- ordered Sn0.25Si0.75 (Imm2, No. 44): CHGNet 0.3.0 (machine-learned potential) unit cell volume (16 atoms) 381.8 Å³, volume per atom 23.86 Å³
- zirconium titanium gallium carbide (Zr5TiGa2C2) (Amm2, No. 38): MACE-MPA-0 (machine-learned potential) unit cell volume 338.3 Å³, number of formula units Z 2
- CsRbOsCl4Br2 (I-4m2, No. 119): r²SCAN unit cell volume 551.8 Å³, number of formula units Z 2, volume per atom 30.66 Å³
- Ga2Al5As2Sb5 (R3m, No. 160): GGA-PBEsol unit cell volume (hexagonal axes, Z = 3) 1145 Å³, volume per atom 27.26 Å³
- thorium pyrophosphate (C2/c, No. 15): r²SCAN+rVV10 unit cell volume 705.2 Å³, number of atoms in the cell 40
- Al-Zn compound Al5Zn (Pmma, No. 51): r²SCAN unit cell volume (12 atoms) 190.5 Å³
- tin titanium nitride (SnTiN2) (R-3m, No. 166): GGA-PBEsol unit cell volume (hexagonal axes) 144.6 Å³, number of formula units Z 3
- Sr-Cu-Ga compound SrCu2Ga (R-3m, No. 166): r²SCAN+rVV10 unit cell volume (hexagonal axes) 245.0 Å³, number of atoms in the cell 12
- As2S2Se (R3m, No. 160): SevenNet-0+D3(BJ) (machine-learned potential) unit cell volume (hexagonal axes) 317.3 Å³, number of formula units Z 3
- bcc Fe (Im-3m): r²SCAN+D3 unit cell volume (2 atoms) 23.28 Å³, volume per atom 11.64 Å³
- tantalum tungsten niobium carbide (Ta2WNb2C5) (P3m1, No. 156): optPBE-vdW unit cell volume 115.0 Å³, number of atoms in the cell 10
- ScZrNi2Sn2 (P-4m2): r²SCAN unit cell volume 115.1 Å³, number of atoms in the cell 6
- Ga2BiSbO8 (Cmmm, No. 65): SevenNet-0 (machine-learned potential) unit cell volume 283.2 Å³, number of atoms in the cell 24
- Yb (Fm-3m): LAK unit cell volume (4 atoms) 147.3 Å³, volume per atom 36.82 Å³
- hafnium cobalt antimonide (Hf2CoSb) (P21/m, No. 11): r²SCAN unit cell volume 154.0 Å³, number of atoms in the cell 8
- potassium tantalum vanadium oxide (K2TaVO6) (Amm2, No. 38): GGA-PBEsol unit cell volume 245.8 Å³, number of formula units Z 2, volume per atom 12.29 Å³
- Hf3Se4Te2 (C2/m, No. 12): r²SCAN+D3(BJ) unit cell volume (Z = 2) 491.3 Å³
- Hg5Se4Te (Immm, No. 71): r²SCAN unit cell volume 494.5 Å³, number of formula units Z 2
- SrCa2O3 (I4/mmm): r²SCAN unit cell volume (Z = 2) 180.0 Å³
- ZrO2 (Pnma): r²SCAN unit cell volume 141.8 Å³, number of formula units Z 4
- SrCaCr(PO4)2 (P-1, No. 2): r²SCAN+U unit cell volume (Z = 2) 329.2 Å³
- NaZn11 (I41/amd): r²SCAN unit cell volume (Z = 4) 748.3 Å³
- TiCoSi (Pnma): rVV10 unit cell volume 157.7 Å³, number of formula units Z 4, volume per atom 13.14 Å³
- Si3NbO8 (Cmmm, No. 65): r²SCAN (remark: doubtful: it relaxed to a cell whose proportions differ from the given one's by over 8%) unit cell volume (24 atoms) 223.8 Å³, volume per atom 9.324 Å³